We ran GGA-PBEsol on orthorhombic In2Li2N8Nb3Ta [No. 21] and found that its unit cell volume (32 atoms) is 338.6 Å³ and its volume per atom is 10.58 Å³. When Pd3Bi2AlI2 [I-4m2] is calculated with LDA, the cell volume V is 382.3 Å³ and the number of atoms in the cell is 16. We ran r²SCAN on fcc Li and found that its cell volume V is 83.92 Å³ and its number of atoms in the cell is 4. When hexagonal AlN2V4Zn [No. 187] is calculated with rVV10, the unit cell volume is 94.98 Å³ and the number of atoms in the cell is 8. We ran r²SCAN+rVV10 on hexagonal Ge4Se3Te [No. 186] and found that its unit cell volume is 799.4 Å³ and its number of formula units Z is 4. We ran LDA on HgB2SnO6 [R-3] and found that its unit cell volume (hexagonal axes) is 322.4 Å³ and its number of formula units Z is 3. When barytocalcite BaC2CaO6 is calculated with r²SCAN, the unit cell volume (20 atoms) is 266.8 Å³ and the volume per atom is 13.34 Å³. When tetragonal In3La [No. 139] is calculated with r²SCAN+SOC, the unit cell volume (8 atoms) is 221.9 Å³. We ran r²SCAN+U+rVV10 on orthorhombic MoO6WY [No. 33] and found that its cell volume (Z = 4) is 437.4 Å³. We ran PBE+D3(BJ) on monoclinic PtS4Sn [No. 10] and found that its unit cell volume is 120.2 Å³ and its number of formula units Z is 1. When orthorhombic F3PbRb [No. 62] is calculated with r²SCAN, the volume of the conventional unit cell is 416.4 Å³, the number of formula units Z is 4 and the volume per atom is 20.82 Å³. We ran PET-OMAD-S (machine-learned potential) on rhombohedral C6GeSi5 [No. 146] and found that its unit cell volume (hexagonal axes) is 381.7 Å³ and its number of formula units Z is 3.